Simulation summary

crystal; symmetry; case; functional; result; lab value
Ba₅Sb₂O₂; P4/mmm, tetragonal; -; r²SCAN+rVV10; "mean vibrational wavenumber of the Ba sublattice 80 cm-1; mean vibrational wavenumber of the Sb sublattice 83 cm-1; mean vibrational wavenumber of the O sublattice 250 cm-1"; -
Pt₆Fe₅Ge; Immm, orthorhombic; -; r2SCAN meta-GGA; calculated band gap 0.00 eV; -
ScVO3; R-3; -; r²SCAN+U; "K/μ 2.48; longitudinal acoustic velocity 8.45 km s⁻¹; shear sound velocity 4.33 km s⁻¹; v_m 4.85 km s⁻¹; Debye temperature (Θ_D) 650 K; κ_min 1.9 W/mK"; -
Pd₂Ni₂Ti₂ZrAs₄; Pm, monoclinic; -; r2SCAN meta-GGA; "average Zr Bader charge 1.67 e; average Ti Bader charge 1.46 e; average Ni Bader charge -0.08 e; average Pd Bader charge -0.58 e; average As Bader charge -0.81 e"; -
ZnO; I4/m; (110) surface, 11.6 Å film; vdW-DF2; calculated minimum direct band gap 1.337 eV; bulk ZnO (wurtzite, P63mc): band gap = 3.2 eV
GaInZnSe₂S₂; C2, monoclinic; temperature: 600 K; r2SCAN meta-GGA; "frequency at which the normalised accumulated lattice thermal conductivity reaches 50% 37 cm-1; frequency at which the normalised accumulated lattice thermal conductivity reaches 90% 67 cm-1"; -
WOF3; P212121; -; r²SCAN+U; "mean vibrational wavenumber of the W sublattice 193 cm-1; mean vibrational wavenumber of the O sublattice 470 cm-1; mean vibrational wavenumber of the F sublattice 327 cm-1"; -
1T-zirconium disulfide; -; -; r²SCAN+rVV10; "C11 143 GPa; C12 28.5 GPa; C13 8.7 GPa; C33 37.2 GPa; C44 9.8 GPa; C14 -2.9 GPa"; -